DFT results

optB88-vdW gives W2MoReS8 in Imm2 a cell volume of 442.4 Å³ and a number of formula units Z of 2. HSE06 gives TiSn in Pnma a cell volume (Z = 4) of 159.0 Å³. BEEF-vdW predicts that Ir4Mg4AlB in C2/m has a volume of the conventional unit cell (Z = 2) of 322.5 Å³. r2SCAN predicts that Sr3Cu2Si3 in Amm2 has a cell volume V of 414.7 Å³ and a number of atoms in the cell of 16. PBE+D3 gives Cs4Ge(P2Se6)2 in Pca2_1 a conventional cell volume of 2648 Å³ and a number of formula units Z of 4. PBE predicts that GaAlAs2 in Pmc2_1 has a unit-cell volume of 190.7 Å³, a number of formula units Z of 2 and a volume per atom of 23.84 Å³. PBE gives CsCl-type RuSi a unit cell volume (2 atoms) of 25.29 Å³. PBE predicts that TiTaO4 in I-4m2 has a volume of the unit cell of 152.6 Å³ and a number of formula units Z of 2. r2SCAN predicts that Zr3GeO8 in P-43m has a unit cell volume of 130.1 Å³ and a number of atoms in the cell of 12. r2SCAN gives Zr2Si2AsTe in P4mm a cell volume of 117.5 Å³ and a number of formula units Z of 1. vdW-DF3-opt2 predicts that Li2SnBr6 in R-3 has a unit cell volume (hexagonal axes, 27 atoms) of 709.6 Å³. LDA predicts that rhombohedral CsGeBr3 (remark: doubtful) has a volume of the conventional unit cell (hexagonal axes) of 465.0 Å³ and a number of atoms in the cell of 15. r2SCAN+D3(BJ)-ATM+SOC predicts that Ti3MoC3N in Amm2 has a cell volume V of 159.0 Å³ and a number of formula units Z of 2. r2SCAN predicts that NpGa3 in Pm-3m has a cell volume V (4 atoms) of 75.93 Å³. r2SCAN gives NbZr3 in Pmm2 a unit-cell volume of 87.30 Å³ and a number of formula units Z of 1. PET-OMAD-S (machine-learned potential) gives LaInSiSn in Pmmm a cell volume V (4 atoms) of 95.32 Å³. PBEsol+D3(BJ) predicts that Ga4TeSeS2 in Cm has a unit cell volume of 375.4 Å³ and a number of formula units Z of 2. r2SCAN predicts that MgC2 in C2/m has a volume of the conventional unit cell (12 atoms) of 144.5 Å³. HSE06 gives In3AlSeS5 in P3_1 a unit cell volume of 780.0 Å³ and a number of formula units Z of 3. PBEsol gives NiPdAu2Sb8 in I4/mmm a unit cell volume of 577.4 Å³ and a number of atoms in the cell of 24. HSE06 gives Au7In2Ga2 in C2/m a unit cell volume of 439.8 Å³ and a number of formula units Z of 2. r2SCAN+SOC predicts that Fe2GaV in Fm-3m has a cell volume of 181.6 Å³ and a number of atoms in the cell of 16. LDA predicts that alpha-SnO in P4/nmm has a unit cell volume of 65.89 Å³, a number of atoms in the cell of 4 and a volume per atom of 16.47 Å³. PBEsol predicts that RuSn8 in P-62m has a conventional cell volume (Z = 1) of 223.2 Å³. mBEEF gives GaSbO4 in Pnc2 a volume of the conventional unit cell of 127.6 Å³, a number of atoms in the cell of 12 and a volume per atom of 10.63 Å³. r2SCAN gives Zr3Ge in I-4 a volume of the unit cell of 677.1 Å³ and a number of atoms in the cell of 32. r2SCAN gives Rh5AgIn4 in P4/mmm a unit cell volume of 162.7 Å³, a number of formula units Z of 1 and a volume per atom of 16.27 Å³. PET-OMat-S (machine-learned potential) gives MnAu2Ga in Fm-3m a cell volume V of 266.2 Å³ and a number of formula units Z of 4. r2SCAN+rVV10 predicts that rock-salt SnP in Fm-3m has a unit cell volume (8 atoms) of 169.7 Å³. r2SCAN+SOC gives GeSnSTe in P4/mmm a conventional cell volume of 103.5 Å³, a number of atoms in the cell of 4 and a volume per atom of 25.88 Å³. PBE+U predicts that RbCoAlF6 in Imma has a unit cell volume (36 atoms) of 531.0 Å³ and a volume per atom of 14.75 Å³. PBEsol gives ScAgZn6 in Amm2 a cell volume V (Z = 6) of 735.7 Å³ and a volume per atom of 15.33 Å³.